Calculated properties

PBEsol+DMFT predicts that Pd2 Y1 Zn1 (space group Pmma, #51) has a linear specific heat coefficient γ of 4.792 mJ/(mol K²).
PBEsol+DMFT gives Au1 Ni1 Pd2 Sn2 (space group P3m1, #156) a linear specific heat coefficient γ of 5.238 mJ/(mol K²).
PBEsol+DMFT predicts that Co1 Cu5 (space group P4/mmm, #123) (+1.5% uniaxial strain along [001]) has a linear specific heat coefficient γ of 35.562 mJ/(mol K²).
PBEsol+DMFT gives Te1 Ti1 (space group P6̄m2, #187) a linear specific heat coefficient γ of 1.414 mJ/(mol K²).